Calculated properties

When CdZnSSe [Pmm2] is calculated with optB86b-vdW, the unit cell volume (4 atoms) is 96.58 Å³ and the volume per atom is 24.14 Å³. We ran GGA-PBEsol on Hf4ZrCN4 [Imm2] and found that its cell volume V (Z = 2) is 232.8 Å³. We ran r2SCAN+rVV10 on W3SeS5 [Cc] and found that its unit cell volume is 668.5 Å³, its number of atoms in the cell is 36 and its volume per atom is 18.57 Å³. We ran optB86b-vdW on CsMgAuSe2 [P2/c] and found that its cell volume V (Z = 2) is 292.7 Å³ and its volume per atom is 29.27 Å³.